{"formula": "tetragonal BeNiS2", "sg": "P4_2/mmc", "xc": "r²SCAN+rVV10", "magnetic moment [μB/formula unit]": 0.00}
{"formula": "V2ReTc", "sg": "Fm-3m", "xc": "r²SCAN", "magnetic moment [μB/formula unit]": 0.00}
{"formula": "tetragonal CrH4V", "sg": "P4/mmm", "xc": "r²SCAN", "magnetic moment [μB/formula unit]": 0.00}
{"formula": "NbMnB2", "sg": "Pnma", "xc": "r²SCAN", "magnetic moment [μB/formula unit]": 0.00}
{"formula": "trigonal Cd2MgSb2", "sg": "P-3m1", "xc": "r²SCAN+rVV10", "magnetic moment [μB/formula unit]": 0.00}
{"formula": "orthorhombic SbSc2Y", "sg": "Cmcm", "xc": "r²SCAN+rVV10", "magnetic moment [μB/formula unit]": 0.00}
{"formula": "monoclinic lithium nickel oxide (LiNiO2)", "sg": "C2/m", "xc": "r²SCAN+U", "magnetic moment [μB/formula unit]": 0.00}
{"formula": "vacancy-ordered double perovskite potassium hexabromoosmate", "xc": "GGA-PBE", "magnetic moment [μB/formula unit]": 2.00}
{"formula": "perovskite holmium scandate", "xc": "GGA-PBE", "remark": "4f moments left out", "magnetic moment [μB/formula unit]": 0.00}
{"formula": "hexagonal NSc3Zr", "sg": "P6_3/mmc", "xc": "r²SCAN", "remark": "the magnetic order is undecided", "magnetic moment [μB/formula unit]": 0.00}
{"formula": "hexagonal Ga3IrPt2Zr3", "sg": "P-62m", "xc": "r²SCAN", "magnetic moment [μB/formula unit]": 0.00}
{"formula": "monoclinic bismuth vanadate (BiVO4)", "sg": "P2/c", "xc": "GGA-PBE", "magnetic moment [μB/formula unit]": 0.00}
{"formula": "Re3N", "sg": "P-6m2", "xc": "r²SCAN", "magnetic moment [μB/formula unit]": 0.00}
{"formula": "cubic Fe3Zn", "sg": "Fm-3m", "xc": "LDA", "magnetic moment [μB/formula unit]": 6.53}
{"formula": "cubic FeTa", "sg": "Pm-3m", "xc": "GGA-PBEsol", "magnetic moment [μB/formula unit]": 0.86}
{"formula": "monoclinic O12P2STaY", "sg": "Cc", "xc": "r²SCAN", "magnetic moment [μB/formula unit]": 0.00}
{"formula": "Co3Al2Si3O12", "sg": "Ia-3d", "xc": "r²SCAN+U", "remark": "in its own antiferromagnetic order", "magnetic moment [μB/formula unit]": 0.00}
{"formula": "orthorhombic S2SeY2", "sg": "Pnma", "xc": "r²SCAN", "magnetic moment [μB/formula unit]": 0.00}
{"formula": "cubic Cl6ReV", "sg": "Fm-3m", "xc": "r²SCAN+rVV10", "magnetic moment [μB/formula unit]": 0.00}
{"formula": "tetragonal AlCo2Ti", "sg": "P4/mmm", "xc": "optB88-vdW", "remark": "another spin order may be lower", "magnetic moment [μB/formula unit]": 0.77}
{"formula": "rhombohedral Pt15S18Sn14", "sg": "R3", "xc": "r²SCAN", "magnetic moment [μB/formula unit]": 0.00}
{"formula": "monoclinic NiC4N2H8O4", "sg": "C2/m", "xc": "PBEsol+U+SOC", "remark": "other calculations of this phase find no net moment", "magnetic moment [μB/formula unit]": 2.00}
{"formula": "orthorhombic MnP2Ru3", "sg": "Pmn2_1", "xc": "LDA", "magnetic moment [μB/formula unit]": 0.00}
{"formula": "rhombohedral Pd10Sn5Tm2Zr3", "sg": "R-3m", "xc": "GGA-PBE", "remark": "4f moments left out", "magnetic moment [μB/formula unit]": 0.00}
{"formula": "tetragonal Cu2IrRe2RhS8", "sg": "I-42m", "xc": "HSE", "magnetic moment [μB/formula unit]": 0.00}
{"formula": "tetragonal Al2IrMn2PtRu2", "sg": "P-4m2", "xc": "GGA-PBEsol", "remark": "another spin order may be lower", "magnetic moment [μB/formula unit]": 7.02}
{"formula": "monoclinic NaO15V6", "sg": "Cm", "xc": "PBE+U", "magnetic moment [μB/formula unit]": 0.99}
{"formula": "orthorhombic BOs2Si", "sg": "Pnma", "xc": "r²SCAN", "magnetic moment [μB/formula unit]": 0.00}
{"formula": "rhombohedral Au4La8Pd", "sg": "R-3m", "xc": "GGA-PBEsol", "magnetic moment [μB/formula unit]": 0.00}
{"formula": "rhombohedral Cl9CsMn3Rb2", "sg": "R-3m", "xc": "r²SCAN+U+rVV10", "magnetic moment [μB/formula unit]": 0.00}
{"formula": "tetragonal AsCdSb3Zn", "sg": "P4_1", "xc": "r²SCAN", "magnetic moment [μB/formula unit]": 0.00}
{"formula": "rhombohedral LiO4RbY2", "sg": "R3m", "xc": "r²SCAN", "magnetic moment [μB/formula unit]": 0.00}